formula  space group  theory  result
LaSr3Pd  #107  AM05  unit cell volume 425.0 Å³; number of atoms in the cell 10
FePd6In  #123  DFT-r2SCAN  unit cell volume 121.4 Å³; number of atoms in the cell 8; volume per atom 15.18 Å³
NaEuPO4  #40  DFT-r2SCAN  unit cell volume 373.5 Å³; number of atoms in the cell 28
A-type dicerium trioxide  -  DFT-PBE  unit cell volume 77.40 Å³; number of atoms in the cell 5